Computed values

ZnBeS2 (Cm) by DFT (r2SCAN) -> calculated electronic band gap Eg in the nonpolar reference state 3.69 eV
NbOBr2 (C2) by r2SCAN+rVV10 -> calculated electronic band gap Eg in the nonpolar reference state 0.90 eV
orthorhombic VZn2N3 (Cmc2_1, orthorhombic) by DFT (r2SCAN) -> calculated electronic band gap Eg in the nonpolar reference state 1.22 eV
rippite (NbKSi2O7) by DFT (r2SCAN) -> calculated electronic band gap Eg in the nonpolar reference state 3.46 eV